First-principles data

- RuIrCu [P4/nmm]: DFT (r2SCAN) Cu quadrupolar coupling magnitude 4.32 MHz, Cu NQR frequency ν_NQR (highest line) 2.16 MHz
- Hf5N4 [R-3m]: DFT (r2SCAN) enthalpy of formation -1.68 eV per atom
- GaRhSe3 [Pnma]: r2SCAN+rVV10 energy above the hull (EAH) 9 meV atom⁻¹, energy of cohesion 3.99 eV per atom, ρ_calc 5.78 g/cm^3
- W-N-Mo glass (39 at.% N and 5 at.% Mo, balance W): DFT (r2SCAN) (remark: a learned potential made the glass; not converged) absolute thermoelectric power at 300 K -0.2 μV/K
- Zn2SiO4 [R-3]: hybrid DFT (HSE06) computed bandgap 4.76 eV; vs lab value: band gap 5.4 eV (willemite)
- YAuSnTe3 [Pnma], 119Sn Mössbauer effect: r2SCAN+rVV10 Sn Mössbauer isomer shift with respect to CaSnO3 or SnO2 3.63 mm/s, Sn quadrupole splitting 0.41 mm/s, Vzz(Sn) -4.49 ×10²¹ V/m², EFG asymmetry (Sn) 0.81
- Sr2NiBiN [P4/mmm]: DFT (r2SCAN) single-crystal elastic constant C11 99.0 GPa, single-crystal elastic constant C12 30.1 GPa, single-crystal elastic constant C13 28.7 GPa, single-crystal elastic constant C33 231 GPa, single-crystal elastic constant C44 29.8 GPa, single-crystal elastic constant C66 31.2 GPa
- tantalum hafnium yttrium oxide glass (Hf/(Ta+Hf+Y) = 0.32, Y/(Ta+Hf+Y) = 0.24): r2SCAN+rVV10 (remark: a learned potential made the glass; this method failed its lab check; its conductivities tend to be low) thermal conductivity at 100 K from Allen-Feldman theory 0.410 W/m·K, thermal conductivity at 150 K from Allen-Feldman theory 0.557 W/m·K, thermal conductivity at 200 K from Allen-Feldman theory 0.665 W/m·K, thermal conductivity at 250 K from Allen-Feldman theory 0.744 W/m·K, thermal conductivity at 400 K from Allen-Feldman theory 0.873 W/m·K, thermal conductivity at 500 K from Allen-Feldman theory 0.913 W/m·K
- K2LiUBr6 [Fm-3m]: r2SCAN+U shifted to the HSE06 gap long-wavelength index of refraction 1.78, ε_inf 3.16, refractive index n (λ = 589 nm) 1.84, threshold energy for direct absorption of 1 per micrometer 2.90 eV, computed excess of the optical onset over the energy gap 0.30 eV, threshold energy for direct absorption of 10 per micrometer 3.00 eV
- HfNiGe [Pnma]: DFT (r2SCAN) Ni quadrupolar coupling magnitude 7.82 MHz, Ni NQR frequency ν_NQR (highest line) 4.44 MHz, Vzz(Ge) 6.23 ×10²¹ V/m², EFG asymmetry (Ge) 0.01, Ge quadrupolar coupling magnitude 29.5 MHz, Ge NQR frequency ν_NQR (highest line) 4.92 MHz
- Ti2RhGa2 [P4/mbm]: DFT (r2SCAN) perceptual lightness L* 79, redness (a*) 1, b* value 1, chroma in the CIE L*a*b* colour space 2
- Zn2TaN3 [Cmc21]: r2SCAN+rVV10 net magnetization 0.00 μ_B/atom
- lead arsenite [P21/c]: DFT (r2SCAN) low-frequency dielectric constant 9.9
- YIr2Si2 [P4/nmm]: DFT (r2SCAN) Drude plasma frequency 4.03 eV, root-mean-square Fermi velocity 4.91 ×10⁵ m/s, ρ·λ 15.9 ×10⁻¹⁶ Ω m², lowest plasma frequency ωp 2.19 eV, Drude plasma energy (maximum over directions) 4.69 eV, product of resistivity and electron mean free path along the most favourable axis 12.1 ×10⁻¹⁶ Ω m²
- VRh6Zn [P4/mmm]: DFT (r2SCAN) net magnetization 0.00 μ_B/atom
- high-pressure clinoenstatite (magnesium metasilicate), under biaxial strain of -1% in the (100) plane: rigid-ion Morse (force field) half-trace of the in-plane stress tensor (compression negative) -1.873 GPa
- nickel hydrazinium sulfate [P-1], (100) surface plane, terminated by O (out of SO2) over H, SO (out of SO2) and O, from the bulk band edges: r2SCAN+U+rVV10 valence band maximum below the vacuum level 7.92 eV
- pyrite CoS2(100)/orthorhombic AlInN2(100) [wurtzite (11-20)]: r2SCAN+rVV10 (remark: this method failed a lab check: work of separation) interface separation energy 2.07 J/m²
- zinc pyroarsenate [C2/c]: DFT (r2SCAN) nearest-neighbour As–O distance 1.64 angstrom, nearest-neighbour Zn–O distance 1.94 angstrom
- Y2SiB3 [Fmmm]: DFT (r2SCAN) imaginary part of the dielectric constant due to interband transitions at 0.5 eV 20, imaginary part of the dielectric constant due to interband transitions at 0.75 eV 7.6, imaginary part of the dielectric constant due to interband transitions at 1 eV 6.2, imaginary part of the dielectric constant due to interband transitions at 1.25 eV 6.1, imaginary part of the dielectric constant due to interband transitions at 1.5 eV 7.6, imaginary part of the dielectric constant due to interband transitions at 2 eV 12
- Rb2YScS4, (11-20) film, about 8 Å thick, with K for the outermost Rb: MS0 computed bandgap 2.73 eV
- calcium zirconate [R3c]: DFT (r2SCAN) 4d orbital population per Zr atom (occupied states) 1.8, mean energy of the filled zirconium 4d states measured from the valence band edge -2.49 eV, 2p orbital population per O atom (occupied states) 5.1, mean energy of the filled oxygen 2p states measured from the valence band edge -1.43 eV
- K2NaOCl [Amm2]: r2SCAN+rVV10 enthalpy of formation -1.64 eV per atom
- C10H12F6FeN4O6S2 [P-1]: r2SCAN+rVV10 bulk modulus 13 GPa
- YSBr [Pmmn]: r2SCAN+rVV10 hole effective mass along [010] 0.27 m_0, hole effective mass along a 1.0 m_0, hole effective mass along the c axis 15 m_0
- X1 oxyorthosilicate-type La2SiO5(100) with a Pb(111) overlayer: r2SCAN+rVV10 interface distance d_int 2.91 angstrom
- PbZrO4 [I41/a]: PBE0 (remark: without LO-TO splitting) highest phonon wavenumber at q = 0 (without LO–TO splitting) 687 cm⁻¹
- IrSbSe [Pmn21]: DFT (PBEsol) frequency of the lowest Γ-point optical mode (negative values denote imaginary frequencies) 91.78 cm⁻¹
- CdZn3Te4 [Pmm2]: DFT (PBEsol) (remark: without LO-TO splitting) highest phonon wavenumber at q = 0 (without LO–TO splitting) 186 cm⁻¹
- trirutile zinc tantalate: r2SCANh unit-cell edge length a 4.728 angstrom, lattice constant c 9.176 angstrom
- RuIr6Ni [P4/mmm]: hybrid DFT (HSE06) computed bandgap 0.00 eV
- Pt(NH3)2(NO2)2 [C2/m]: r2SCAN+rVV10 me* 2.20 m_0